Calculated properties

According to Meep, on r²SCAN+rVV10 with the gap of HSE06, Cd3BeTe4 (P-43m, cubic) (gap: HSE06, wavelength: 633, pitch: 285, height: 260) has an efficiency η of a metalens zone (λ = 633 nm) of 58.5 %.